DFT results

Task: estimate the r2SCAN meta-GGA result for Ca2 O8 Sn3 (C2/m).
Answer: isochoric heat capacity (50 K) 31 J/(mol K), isochoric heat capacity (100 K) 95 J/(mol K), isochoric heat capacity (200 K) 196 J/(mol K), isochoric heat capacity (298 K) 250 J/(mol K), isochoric heat capacity (600 K) 302 J/(mol K) and isochoric heat capacity (1000 K) 316 J/(mol K)

Q: What does r2SCAN meta-GGA give for O12 Ru1 Y6 (R$\bar{3}$)?
A: The isochoric heat capacity (50 K) is 53 J/(mol K), the isochoric heat capacity (100 K) is 156 J/(mol K), the isochoric heat capacity (200 K) is 306 J/(mol K), the isochoric heat capacity (298 K) is 378 J/(mol K), the isochoric heat capacity (600 K) is 446 J/(mol K) and the isochoric heat capacity (1000 K) is 464 J/(mol K).

Q: What does r2SCAN meta-GGA give for Bi4V2O11 (P-1)?
A: The isochoric heat capacity (50 K) is 95 J/(mol K), the isochoric heat capacity (100 K) is 184 J/(mol K), the isochoric heat capacity (200 K) is 287 J/(mol K), the isochoric heat capacity (298 K) is 340 J/(mol K), the isochoric heat capacity (600 K) is 396 J/(mol K) and the isochoric heat capacity (1000 K) is 413 J/(mol K).

Task: estimate the r2SCAN+U result for Co1 Mn2 O6 Ti1 (R3).
Answer: isochoric heat capacity (50 K) 17 J/(mol K), isochoric heat capacity (100 K) 66 J/(mol K), isochoric heat capacity (200 K) 148 J/(mol K), isochoric heat capacity (298 K) 191 J/(mol K), isochoric heat capacity (600 K) 232 J/(mol K) and isochoric heat capacity (1000 K) 243 J/(mol K)

Task: estimate the r2SCAN meta-GGA result for BaGa(BO3)F2 (P63/m).
Answer: isochoric heat capacity (50 K) 31.2 J/(mol K), isochoric heat capacity (100 K) 70.4 J/(mol K), isochoric heat capacity (200 K) 118.4 J/(mol K), isochoric heat capacity (298 K) 144.0 J/(mol K), isochoric heat capacity (600 K) 177.6 J/(mol K) and isochoric heat capacity (1000 K) 190.4 J/(mol K)

Q: What does r2SCAN meta-GGA give for As2 Ca1 Ga2 (P6$_3$/mmc)?
A: The isochoric heat capacity (50 K) is 36.0 J/(mol K), the isochoric heat capacity (100 K) is 80.0 J/(mol K), the isochoric heat capacity (200 K) is 110.0 J/(mol K), the isochoric heat capacity (298 K) is 117.5 J/(mol K), the isochoric heat capacity (600 K) is 123.0 J/(mol K) and the isochoric heat capacity (1000 K) is 124.0 J/(mol K).

Q: What does r2SCAN meta-GGA give for hieratite (K$_2$SiF$_6$)?
A: The isochoric heat capacity (50 K) is 53.1 J/(mol K), the isochoric heat capacity (100 K) is 95.4 J/(mol K), the isochoric heat capacity (200 K) is 148.5 J/(mol K), the isochoric heat capacity (298 K) is 178.2 J/(mol K), the isochoric heat capacity (600 K) is 209.7 J/(mol K) and the isochoric heat capacity (1000 K) is 218.7 J/(mol K).

Q: What does r2SCAN+rVV10 give for ordered SrSe$_{0.25}$S$_{0.75}$ (P4/mmm)?
A: The isochoric heat capacity (50 K) is 15.6 J/(mol K), the isochoric heat capacity (100 K) is 33.8 J/(mol K), the isochoric heat capacity (200 K) is 44.8 J/(mol K), the isochoric heat capacity (298 K) is 47.4 J/(mol K), the isochoric heat capacity (600 K) is 49.2 J/(mol K) and the isochoric heat capacity (1000 K) is 49.6 J/(mol K).

Task: estimate the r2SCAN+rVV10 result for Sb1 Se3 V1 (Pnma).
Answer: isochoric heat capacity (50 K) 42.0 J/(mol K), isochoric heat capacity (100 K) 83.5 J/(mol K), isochoric heat capacity (200 K) 111.0 J/(mol K), isochoric heat capacity (298 K) 118.0 J/(mol K), isochoric heat capacity (600 K) 123.0 J/(mol K) and isochoric heat capacity (1000 K) 124.0 J/(mol K)

Q: What does r2SCAN meta-GGA give for Ag1 F6 Mg1 Zn1 (C2/c)?
A: The isochoric heat capacity (50 K) is 36.9 J/(mol K), the isochoric heat capacity (100 K) is 93.6 J/(mol K), the isochoric heat capacity (200 K) is 163.8 J/(mol K), the isochoric heat capacity (298 K) is 191.7 J/(mol K), the isochoric heat capacity (600 K) is 215.1 J/(mol K) and the isochoric heat capacity (1000 K) is 221.4 J/(mol K).

Q: What does r2SCAN+rVV10 give for Al1 Ba2 Ge1 P1 (P2$_1$/m)?
A: The isochoric heat capacity (50 K) is 51.5 J/(mol K), the isochoric heat capacity (100 K) is 85.5 J/(mol K), the isochoric heat capacity (200 K) is 110.0 J/(mol K), the isochoric heat capacity (298 K) is 117.0 J/(mol K), the isochoric heat capacity (600 K) is 122.5 J/(mol K) and the isochoric heat capacity (1000 K) is 124.0 J/(mol K).

Task: estimate the r2SCAN meta-GGA result for Ti3TaC4 (Pm-3m).
Answer: isochoric heat capacity (50 K) 10.4 J/(mol K), isochoric heat capacity (100 K) 41.6 J/(mol K), isochoric heat capacity (200 K) 100.8 J/(mol K), isochoric heat capacity (298 K) 139.2 J/(mol K), isochoric heat capacity (600 K) 180.0 J/(mol K) and isochoric heat capacity (1000 K) 192.0 J/(mol K)

Task: estimate the r2SCAN meta-GGA result for Bi1 Ca2 In1 O6 (P2$_1$/c).
Answer: isochoric heat capacity (50 K) 34 J/(mol K), isochoric heat capacity (100 K) 92 J/(mol K), isochoric heat capacity (200 K) 168 J/(mol K), isochoric heat capacity (298 K) 203 J/(mol K), isochoric heat capacity (600 K) 236 J/(mol K) and isochoric heat capacity (1000 K) 244 J/(mol K)

Q: What does r2SCAN meta-GGA give for Ba2 O9 P2 Te1 (P$\bar{1}$)?
A: The isochoric heat capacity (50 K) is 62 J/(mol K), the isochoric heat capacity (100 K) is 126 J/(mol K), the isochoric heat capacity (200 K) is 202 J/(mol K), the isochoric heat capacity (298 K) is 246 J/(mol K), the isochoric heat capacity (600 K) is 309 J/(mol K) and the isochoric heat capacity (1000 K) is 333 J/(mol K).

Task: estimate the r2SCAN meta-GGA result for K$_2$Mg(H$_2$P$_2$O$_7$)$_2$·2H$_2$O (P$\bar{1}$).
Answer: isochoric heat capacity (50 K) 90 J/(mol K), isochoric heat capacity (100 K) 189 J/(mol K), isochoric heat capacity (200 K) 329 J/(mol K), isochoric heat capacity (298 K) 422 J/(mol K), isochoric heat capacity (600 K) 586 J/(mol K) and isochoric heat capacity (1000 K) 670 J/(mol K)

Q: What does r2SCAN meta-GGA give for triclinic Mg$_2$B$_2$O$_5$?
A: The isochoric heat capacity (50 K) is 8.1 J/(mol K), the isochoric heat capacity (100 K) is 40.5 J/(mol K), the isochoric heat capacity (200 K) is 99.0 J/(mol K), the isochoric heat capacity (298 K) is 135.0 J/(mol K), the isochoric heat capacity (600 K) is 187.2 J/(mol K) and the isochoric heat capacity (1000 K) is 207.9 J/(mol K).

Q: What does r2SCAN meta-GGA give for Cr4 In1 Ni1 Se8 (F$\bar{4}$3m)?
A: The isochoric heat capacity (50 K) is 92 J/(mol K), the isochoric heat capacity (100 K) is 213 J/(mol K), the isochoric heat capacity (200 K) is 302 J/(mol K), the isochoric heat capacity (298 K) is 328 J/(mol K), the isochoric heat capacity (600 K) is 343 J/(mol K) and the isochoric heat capacity (1000 K) is 347 J/(mol K).

Task: estimate the r2SCAN+rVV10 result for HfP2S8 (P-4n2).
Answer: isochoric heat capacity (50 K) 56 J/(mol K), isochoric heat capacity (100 K) 125 J/(mol K), isochoric heat capacity (200 K) 199 J/(mol K), isochoric heat capacity (298 K) 232 J/(mol K), isochoric heat capacity (600 K) 262 J/(mol K) and isochoric heat capacity (1000 K) 270 J/(mol K)

Task: estimate the r2SCAN meta-GGA result for Bi2 Gd1 I1 O4 (P4/mmm).
Answer: isochoric heat capacity (50 K) 56.0 J/(mol K), isochoric heat capacity (100 K) 99.2 J/(mol K), isochoric heat capacity (200 K) 150.4 J/(mol K), isochoric heat capacity (298 K) 172.8 J/(mol K), isochoric heat capacity (600 K) 192.0 J/(mol K) and isochoric heat capacity (1000 K) 196.8 J/(mol K)

Q: What does r2SCAN meta-GGA give for Heusler Ni2TiGa (Fm-3m)?
A: The isochoric heat capacity (50 K) is 25.2 J/(mol K), the isochoric heat capacity (100 K) is 60.8 J/(mol K), the isochoric heat capacity (200 K) is 86.4 J/(mol K), the isochoric heat capacity (298 K) is 93.2 J/(mol K), the isochoric heat capacity (600 K) is 98.0 J/(mol K) and the isochoric heat capacity (1000 K) is 99.2 J/(mol K).

Task: estimate the r2SCAN meta-GGA result for Ni2GaSeS2 (P1).
Answer: isochoric heat capacity (50 K) 37.8 J/(mol K), isochoric heat capacity (100 K) 80.4 J/(mol K), isochoric heat capacity (200 K) 122.4 J/(mol K), isochoric heat capacity (298 K) 135.6 J/(mol K), isochoric heat capacity (600 K) 145.8 J/(mol K) and isochoric heat capacity (1000 K) 148.2 J/(mol K)

Q: What does r2SCAN+U give for Ca1 Fe1 La1 Ni1 O6 (Pc)?
A: The isochoric heat capacity (50 K) is 26 J/(mol K), the isochoric heat capacity (100 K) is 82 J/(mol K), the isochoric heat capacity (200 K) is 165 J/(mol K), the isochoric heat capacity (298 K) is 203 J/(mol K), the isochoric heat capacity (600 K) is 236 J/(mol K) and the isochoric heat capacity (1000 K) is 244 J/(mol K).

Q: What does r2SCAN+rVV10 give for As2 Ge1 Te4 (Pnma)?
A: The isochoric heat capacity (50 K) is 91.0 J/(mol K), the isochoric heat capacity (100 K) is 142.1 J/(mol K), the isochoric heat capacity (200 K) is 165.2 J/(mol K), the isochoric heat capacity (298 K) is 170.1 J/(mol K), the isochoric heat capacity (600 K) is 173.6 J/(mol K) and the isochoric heat capacity (1000 K) is 174.3 J/(mol K).

Q: What does r2SCAN meta-GGA give for Al2 Ba1 O8 Ti2 (P$\bar{3}$)?
A: The isochoric heat capacity (50 K) is 46 J/(mol K), the isochoric heat capacity (100 K) is 104 J/(mol K), the isochoric heat capacity (200 K) is 182 J/(mol K), the isochoric heat capacity (298 K) is 230 J/(mol K), the isochoric heat capacity (600 K) is 291 J/(mol K) and the isochoric heat capacity (1000 K) is 311 J/(mol K).

Task: estimate the r2SCAN meta-GGA result for Mg3Mo2Al18 (Fd-3m).
Answer: isochoric heat capacity (50 K) 74 J/(mol K), isochoric heat capacity (100 K) 262 J/(mol K), isochoric heat capacity (200 K) 451 J/(mol K), isochoric heat capacity (298 K) 513 J/(mol K), isochoric heat capacity (600 K) 557 J/(mol K) and isochoric heat capacity (1000 K) 568 J/(mol K)

Q: What does r2SCAN meta-GGA give for Cu(IO3)2 (P21)?
A: The isochoric heat capacity (50 K) is 42.3 J/(mol K), the isochoric heat capacity (100 K) is 90.0 J/(mol K), the isochoric heat capacity (200 K) is 145.8 J/(mol K), the isochoric heat capacity (298 K) is 174.6 J/(mol K), the isochoric heat capacity (600 K) is 207.9 J/(mol K) and the isochoric heat capacity (1000 K) is 217.8 J/(mol K).

Q: What does r2SCAN meta-GGA give for C40 TaSi$_2$?
A: The isochoric heat capacity (50 K) is 8.4 J/(mol K), the isochoric heat capacity (100 K) is 29.4 J/(mol K), the isochoric heat capacity (200 K) is 55.5 J/(mol K), the isochoric heat capacity (298 K) is 64.8 J/(mol K), the isochoric heat capacity (600 K) is 72.0 J/(mol K) and the isochoric heat capacity (1000 K) is 73.8 J/(mol K).
As measured, it has a heat capacity of 15.624 cal/(mol K) (298 K).

Q: What does r2SCAN meta-GGA give for Ho1 Ni4 P2 (P4$_2$/mnm)?
A: The isochoric heat capacity (50 K) is 31.5 J/(mol K), the isochoric heat capacity (100 K) is 88.9 J/(mol K), the isochoric heat capacity (200 K) is 141.4 J/(mol K), the isochoric heat capacity (298 K) is 158.2 J/(mol K), the isochoric heat capacity (600 K) is 170.1 J/(mol K) and the isochoric heat capacity (1000 K) is 172.9 J/(mol K).

Q: What does r2SCAN meta-GGA give for F15 Pr1 Zr3 (R3m)?
A: The isochoric heat capacity (50 K) is 86 J/(mol K), the isochoric heat capacity (100 K) is 205 J/(mol K), the isochoric heat capacity (200 K) is 342 J/(mol K), the isochoric heat capacity (298 K) is 399 J/(mol K), the isochoric heat capacity (600 K) is 452 J/(mol K) and the isochoric heat capacity (1000 K) is 466 J/(mol K).

Q: What does r2SCAN meta-GGA give for alpha-TeO$_2$?
A: The isochoric heat capacity (50 K) is 12.9 J/(mol K), the isochoric heat capacity (100 K) is 29.4 J/(mol K), the isochoric heat capacity (200 K) is 49.5 J/(mol K), the isochoric heat capacity (298 K) is 59.4 J/(mol K), the isochoric heat capacity (600 K) is 69.9 J/(mol K) and the isochoric heat capacity (1000 K) is 72.9 J/(mol K).
In the lab, TeO2 (P41212) shows a heat capacity of 66.5 J/(mol K) (298 K).

Task: estimate the r2SCAN+rVV10 result for Ge1 Mn1 Sr1 (P4/nmm).
Answer: isochoric heat capacity (50 K) 25.8 J/(mol K), isochoric heat capacity (100 K) 53.4 J/(mol K), isochoric heat capacity (200 K) 68.4 J/(mol K), isochoric heat capacity (298 K) 71.7 J/(mol K), isochoric heat capacity (600 K) 74.1 J/(mol K) and isochoric heat capacity (1000 K) 74.7 J/(mol K)

Task: estimate the r2SCAN+rVV10 result for In1 Sb2 Se3 (P$\bar{3}$m1).
Answer: isochoric heat capacity (50 K) 73.2 J/(mol K), isochoric heat capacity (100 K) 118.2 J/(mol K), isochoric heat capacity (200 K) 140.4 J/(mol K), isochoric heat capacity (298 K) 145.2 J/(mol K), isochoric heat capacity (600 K) 148.8 J/(mol K) and isochoric heat capacity (1000 K) 149.4 J/(mol K)